{"formula": "BaV6O11", "sg": "Cmcm", "case": "Ba 3d core level, reference: barium, in space group 229", "xc": "r2SCAN meta-GGA", "Fermi-level-referenced binding energy (BE) [eV]": 779.43, "ΔBE [eV]": -1.07, "initial-state shift [eV]": -2.45, "screening correction to the initial-state core-level shift [eV]": 1.38}
{"formula": "tetragonal intermetallic TiNiPtZn", "sg": "I-4m2", "case": "Ti(2p) photoemission peak, reference: titanium, in space group 194", "xc": "r2SCAN meta-GGA", "Fermi-level-referenced binding energy (BE) [eV]": 454.54, "ΔBE [eV]": 0.74, "initial-state shift [eV]": 0.75, "screening correction to the initial-state core-level shift [eV]": -0.01}
{"formula": "B2 TiCo", "sg": "Pm-3m", "case": "Co(2p) photoemission peak, reference: CoTe2, in space group 164", "xc": "r2SCAN meta-GGA", "Fermi-level-referenced binding energy (BE) [eV]": 778.74, "ΔBE [eV]": 0.68, "initial-state shift [eV]": 0.91, "screening correction to the initial-state core-level shift [eV]": -0.23}
{"formula": "Ni2GeSi", "sg": "P21/m", "case": "Ge 3d core level, reference: germanium, in space group 227", "xc": "r2SCAN meta-GGA", "Fermi-level-referenced binding energy (BE) [eV]": 29.05, "ΔBE [eV]": -0.31, "initial-state shift [eV]": 0.06, "screening correction to the initial-state core-level shift [eV]": -0.36}
{"formula": "antiperovskite Sr3SnO", "sg": "Pm-3m", "case": "Sn(3d5/2) photoemission peak", "xc": "HSE06 hybrid DFT", "remark": "The crystal has few states at the Fermi level, so the lifted electron may raise that level in the supercell, and the energy with it. In r2SCAN such crystals' lines lay up to 0.8 eV above those with the electron taken out", "Fermi-level-referenced binding energy (BE) [eV]": 481.86}
{"formula": "AlB2-type TaB2", "sg": "P6/mmm", "case": "B(1s) photoemission peak", "xc": "HSE06 hybrid DFT", "Fermi-level-referenced binding energy (BE) [eV]": 189.12}
{"formula": "tetragonal Rh4Zn2GaGe (rhodium zinc gallium germanide)", "sg": "P4/mmm", "case": "Ga(2p) photoemission peak, reference: gallium, in space group 64", "xc": "r2SCAN meta-GGA", "Fermi-level-referenced binding energy (BE) [eV]": 1116.61, "ΔBE [eV]": 0.21, "initial-state shift [eV]": -0.16, "screening correction to the initial-state core-level shift [eV]": 0.38}
{"formula": "NaCl-type InTe", "case": "Te(3d) photoemission peak, reference: NiTe2, in space group 164", "xc": "r2SCAN meta-GGA", "Fermi-level-referenced binding energy (BE) [eV]": 572.68, "ΔBE [eV]": 0.06, "initial-state shift [eV]": -0.24, "screening correction to the initial-state core-level shift [eV]": 0.30}
{"formula": "orthorhombic Fe3O4 (iron oxide)", "sg": "Imma", "case": "O(1s) photoemission peak, reference: IrO2, in space group 136", "xc": "r2SCAN meta-GGA", "Fermi-level-referenced binding energy (BE) [eV]": 529.83, "ΔBE [eV]": -0.17, "initial-state shift [eV]": -0.27, "screening correction to the initial-state core-level shift [eV]": 0.10}
{"formula": "cubic Bi2Ir2O7 (bismuth iridium oxide)", "sg": "Fd-3m", "case": "O(1s) photoemission peak, reference: IrO2, in space group 136", "xc": "r2SCAN meta-GGA", "Fermi-level-referenced binding energy (BE) [eV]": 529.56, "ΔBE [eV]": -0.44, "initial-state shift [eV]": -0.53, "screening correction to the initial-state core-level shift [eV]": 0.09}
{"formula": "CsCl-type ScCo", "case": "Sc(2p) photoemission peak, reference: scandium, in space group 194", "xc": "r2SCAN meta-GGA", "Fermi-level-referenced binding energy (BE) [eV]": 398.06, "ΔBE [eV]": -0.24, "initial-state shift [eV]": -0.82, "screening correction to the initial-state core-level shift [eV]": 0.57}
{"formula": "hexagonal Co3Si (cobalt silicide)", "sg": "P6_3/mmc", "case": "Co(2p) photoemission peak, reference: CoTe2, in space group 164", "xc": "r2SCAN meta-GGA", "Fermi-level-referenced binding energy (BE) [eV]": 778.18, "ΔBE [eV]": 0.12, "initial-state shift [eV]": 0.73, "screening correction to the initial-state core-level shift [eV]": -0.60}
{"formula": "orthorhombic ordered TiGe0.5Si1.5", "sg": "C222_1", "case": "Ti(2p) photoemission peak, reference: titanium, in space group 194", "xc": "r2SCAN meta-GGA", "Fermi-level-referenced binding energy (BE) [eV]": 453.54, "ΔBE [eV]": -0.26, "initial-state shift [eV]": -0.43, "screening correction to the initial-state core-level shift [eV]": 0.17}
{"formula": "tetragonal Nb5Ge3 (niobium germanide)", "sg": "I4/mcm", "case": "Ge(3d) photoemission peak, reference: germanium, in space group 227", "xc": "r2SCAN meta-GGA", "Fermi-level-referenced binding energy (BE) [eV]": 28.75, "ΔBE [eV]": -0.61, "initial-state shift [eV]": -0.38, "screening correction to the initial-state core-level shift [eV]": -0.23}
{"formula": "D022 TaAl3", "sg": "I4/mmm", "case": "Al 2p core level, reference: aluminium, in space group 225", "xc": "r2SCAN meta-GGA", "Fermi-level-referenced binding energy (BE) [eV]": 72.51, "ΔBE [eV]": -0.19, "initial-state shift [eV]": -0.57, "screening correction to the initial-state core-level shift [eV]": 0.38}
{"formula": "khatyrkite (CuAl2)", "case": "Cu(2p) photoemission peak, reference: copper, in space group 225", "xc": "r2SCAN meta-GGA", "Fermi-level-referenced binding energy (BE) [eV]": 934.07, "ΔBE [eV]": 1.37, "initial-state shift [eV]": 1.51, "screening correction to the initial-state core-level shift [eV]": -0.14}